Simulation summary

According to PBEsol, B2C4Li (space group Amm2) has a unit cell volume (14 atoms) of 128.8 Å³.
At the PET-OMat-S (machine-learned potential) level, CrCu2Li2Te4 (space group C2/m) shows a unit cell volume of 399.0 Å³, a number of formula units Z of 2 and a volume per atom of 22.17 Å³.
At the r2SCAN level, Ba2LaBiO6 (space group C2/m) shows a unit cell volume (Z = 2) of 341.0 Å³.
According to PET-OMat-S (machine-learned potential), Al3BaCu6Eu2 (space group C2/m) has a unit cell volume of 504.5 Å³, a number of atoms in the cell of 24 and a volume per atom of 21.02 Å³.
According to r2SCAN+rVV10, GeSc4Te3 (space group Pm-3m) has a unit cell volume (8 atoms) of 192.2 Å³ and a volume per atom of 24.03 Å³.
According to EAM (force field), FeNi4Pd2Pt (space group Pmmm) has a unit cell volume (Z = 1) of 99.44 Å³.
According to AM05, Ni3Sb4Sr2Zr (space group P-4m2) has a unit cell volume (Z = 1) of 219.0 Å³.
According to PBEsol, GeLa4PTe2 (space group P2/m) has a unit cell volume (Z = 1) of 243.1 Å³.
According to r2SCAN, B20 GeRu (space group P213) has a unit cell volume (Z = 4) of 114.5 Å³.
At the PBEsol level, HfO8Ru2Ti (space group Cmmm) shows a unit cell volume of 262.0 Å³, a number of formula units Z of 2 and a volume per atom of 10.92 Å³.
At the MACE-MPA-0 (machine-learned potential) level, MoN7Ti3Zr3 (space group Cm) shows a unit cell volume of 305.3 Å³ and a number of formula units Z of 2.
At the SevenNet-0+D3(BJ) (machine-learned potential) level, ordered Cs0.5Rb0.5H (space group P4/mmm) shows a unit cell volume of 117.1 Å³, a number of atoms in the cell of 4 and a volume per atom of 29.27 Å³.